DFT results

chromium titanium tantalum nitride (CrTiTaN3) (P3m1)
functional: PET-OMat-S (machine-learned potential)
volume of the unit cell (Z = 2): 116.5 Å³